ScTi4Ni4CuSn5 (space group R3m) | HSE06 | unit cell volume (hexagonal axes, Z = 3) 788.9 Å³
SrCo2As2 (space group I4/mmm) | PET-OMat-S (machine-learned potential) | unit cell volume 183.4 Å³ | number of formula units Z 2 | volume per atom 18.34 Å³
ZrAu$_{3}$ (space group Pmmn) | r2SCAN | unit cell volume 146.1 Å³ | number of formula units Z 2 | volume per atom 18.26 Å³
Hf$_{3}$ZrCN$_{3}$ (space group Pm$\bar{3}$m) | PBEsol | unit cell volume 93.30 Å³ | number of atoms in the cell 8 | volume per atom 11.66 Å³
Li$_{4}$AuInGe$_{2}$ (space group R$\bar{3}$m) | PET-OMat-S (machine-learned potential) | unit cell volume (hexagonal axes, Z = 3) 389.7 Å³
Na4Cd3In (space group P-4m2) | r2SCAN | unit cell volume 191.4 Å³ | number of formula units Z 1
Ni$_{5}$Ta$_{3}$O$_{12}$ (space group R$\bar{3}$) | r2SCAN | unit cell volume (hexagonal axes) 1280 Å³ | number of atoms in the cell 120
TaNbNi$_{6}$ (space group Pmm2) | rSCAN | unit cell volume 95.88 Å³ | number of formula units Z 1
CaO (space group Pm$\bar{3}$m) | AFQMC | unit cell volume (2 atoms) 24.60 Å³
LiZn$_{2}$GaO$_{4}$ (space group I$\bar{4}$2m) | PET-MAD-S 1.6 (machine-learned potential) | unit cell volume 180.4 Å³ | number of formula units Z 2
BeZnSe$_{2}$ (space group Cm) | PBEsol (remark: doubtful: it relaxed to a cell whose proportions differ from the given one's by over 8%) | unit cell volume (8 atoms) 157.2 Å³
BiRhSe (space group P2$_{1}$3) | r2SCAN+rVV10 | unit cell volume (12 atoms) 251.5 Å³
TaNb$_{3}$As$_{2}$P$_{2}$ (space group Cm) | PBEsol | unit cell volume (16 atoms) 261.0 Å³ | volume per atom 16.31 Å³
NaIn$_{3}$ (space group Fm$\bar{3}$m) | PET-OMat-S (machine-learned potential) | unit cell volume 429.1 Å³ | number of formula units Z 4
Ca$_{2}$CdIBr$_{5}$ (space group Cm) | SevenNet-l3i5+D3(BJ) (machine-learned potential) | unit cell volume (18 atoms) 582.0 Å³ | volume per atom 32.33 Å³
Ti$_{9}$Al$_{3}$CN$_{2}$ (space group P$\bar{3}$m1) | MACE-MPA-0 (machine-learned potential) | unit cell volume (Z = 1) 212.4 Å³
Li$_{5}$InO$_{4}$ (space group C2/m) | MACE-MPA-0+D3(BJ) (machine-learned potential) | unit cell volume 213.2 Å³ | number of atoms in the cell 20
Li$_{3}$CrF$_{6}$ (space group R3) | HSE06 | unit cell volume (hexagonal axes) 296.4 Å³ | number of atoms in the cell 30
MgP$_{2}$O$_{6}$ (space group C222) | HSE06 | unit cell volume 259.7 Å³ | number of formula units Z 2 | volume per atom 14.43 Å³
ZnSeO$_{3}$ (space group Pbca) | BLYP | unit cell volume 666.4 Å³ | number of formula units Z 8
Lu$_{4}$Al$_{2}$O$_{9}$ (space group P2$_{1}$/c) | r2SCAN | unit cell volume (60 atoms) 768.0 Å³ | volume per atom 12.80 Å³
ZnNi2IrB (space group P4/mmm, #123) | HSE06 | unit cell volume (Z = 1) 58.27 Å³
Cu$_{2}$CrCl$_{6}$ (space group R3) | rev-vdW-DF2 | unit cell volume (hexagonal axes) 567.8 Å³ | number of formula units Z 3 | volume per atom 21.03 Å³
SnSiO$_{4}$ (space group P$\bar{4}$2$_{1}$m) | PBE | unit cell volume 122.4 Å³ | number of formula units Z 2 | volume per atom 10.20 Å³
Al$_{5}$P$_{3}$As$_{2}$ (space group R3m) | PBEsol | unit cell volume (hexagonal axes) 642.4 Å³ | number of atoms in the cell 30
MgScIrRh (space group F$\bar{4}$3m) | PET-OMAD-S (machine-learned potential) | unit cell volume 245.9 Å³ | number of atoms in the cell 16
CaHfN$_{2}$ (space group P4/nmm) | HSE06 | unit cell volume 124.9 Å³ | number of formula units Z 2
anti-K2NiF4-type Sr$_{4}$Sb$_{2}$O | r2SCAN+rVV10 | unit cell volume 422.8 Å³ | number of formula units Z 2
TlNi3O6 (space group Cmcm) | r2SCAN | unit cell volume 525.6 Å³ | number of atoms in the cell 40 | volume per atom 13.14 Å³
tetragonal TiH$_{2}$ | LAK | unit cell volume 43.92 Å³ | number of atoms in the cell 6
CsTlTcFCl$_{5}$ (space group Imm2) | r2SCAN+SOC | unit cell volume 493.9 Å³ | number of atoms in the cell 18
BaEuCu$_{2}$P$_{2}$ (space group P$\bar{3}$m1) | r2SCAN | unit cell volume (6 atoms) 127.6 Å³